Calculated properties

Formula	Symmetry	Method	Bare Drude plasma energy [eV]	Lowest bare plasma energy over all polarisations [eV]	Lowest plasmon energy [eV]	α$_{s}$ (opaque sample) [%]	T$_{vis}$ of a 10 nm film [%]	Spectral width of the indefinite-permittivity range [eV]
monoclinic Y$_{2}$Pd$_{3}$Ag$_{4}$	C2/m, no. 12	DFT (r2SCAN)	4.35	4.06	9.35	45	34	0.00